First-principles data

Within r2SCAN, MnRuSi in P-62m is found to have a cell volume V (Z = 3) of 121.0 Å³ and a volume per atom of 13.45 Å³.
Within PET-OMat-S (machine-learned potential), B4MnNb in Pmmm is found to have a cell volume V (Z = 1) of 52.03 Å³ and a volume per atom of 8.671 Å³.
Au3Mg4Pt in P4/mmm was studied in r2SCAN, where its cell volume V (8 atoms) equals 135.8 Å³ and its volume per atom equals 16.98 Å³.
molybdenum monophosphide in P63/mmc was studied in r2SCAN-L, where its cell volume V (Z = 2) equals 58.51 Å³ and its volume per atom equals 14.63 Å³.
BeCd2SSe2 in Cm was studied in HSE06, where its cell volume V equals 279.4 Å³ and its number of atoms in the cell equals 12.
LaCuP in Cmcm was studied in PBEsol, where its cell volume V equals 231.6 Å³ and its number of atoms in the cell equals 12.
ZrCo5B2 in Immm was studied in r2SCAN, where its cell volume V equals 169.4 Å³, its number of atoms in the cell equals 16 and its volume per atom equals 10.59 Å³.
Li4TiO4 in Fmm2 was studied in r2SCAN, where its cell volume V equals 361.8 Å³ and its number of formula units Z equals 4.
GePbCSn in Pmm2 was studied in PBEsol (remark: doubtful: it relaxed to a cell whose proportions differ from the given one's by over 8%), where its cell volume V equals 92.74 Å³ and its number of atoms in the cell equals 4.
BIrLa in P21/c was studied in PBEsol, where its cell volume V equals 224.0 Å³ and its number of formula units Z equals 4.
Within PET-OMAD-S+D3(BJ) (machine-learned potential), ilmenite cadmium metastannate is found to have a cell volume V (hexagonal axes, 30 atoms) of 382.9 Å³ and a volume per atom of 12.76 Å³.
Within PBE, FePd3 in C2/m is found to have a cell volume V (8 atoms) of 117.6 Å³ and a volume per atom of 14.70 Å³.
CaHf2Ir2 in Fmmm was studied in r2SCAN, where its cell volume V (Z = 4) equals 437.6 Å³ and its volume per atom equals 21.88 Å³.
Within PBE, 6H-zinc(II) sulfide in P63mc is found to have a cell volume V (12 atoms) of 242.0 Å³.
CaNi2O7Pb2 in Cmc21 was studied in PBE+U, where its cell volume V equals 610.6 Å³ and its number of atoms in the cell equals 48.
Within PET-OMAD-S (machine-learned potential), CdMg3S3Se3Zn2 in Cm is found to have a cell volume V (24 atoms) of 561.0 Å³.
AlNTi2 in P63/mmc was studied in r2SCAN, where its cell volume V (Z = 2) equals 104.6 Å³.
Within r2SCAN, TiB2 in Cmmm is found to have a cell volume V of 152.3 Å³ and a number of formula units Z of 6.
NiSi4Ti in F222 was studied in r2SCAN, where its cell volume V (Z = 4) equals 313.4 Å³.
Bi in Fm-3m was studied in r2SCAN, where its cell volume V equals 125.5 Å³, its number of atoms in the cell equals 4 and its volume per atom equals 31.39 Å³.
Within r2SCAN, Ag2Au9La3 in Immm is found to have a cell volume V (Z = 2) of 616.3 Å³.
Bi2CaMgSr in Cmc21 was studied in r2SCAN+rVV10, where its cell volume V equals 651.8 Å³ and its number of atoms in the cell equals 20.
Hf5N8Si in F-43m was studied in r2SCAN, where its cell volume V equals 687.4 Å³ and its number of atoms in the cell equals 56.
Within PBEsol, Pd5Zn in P-62m is found to have a cell volume V (6 atoms) of 86.23 Å³ and a volume per atom of 14.37 Å³.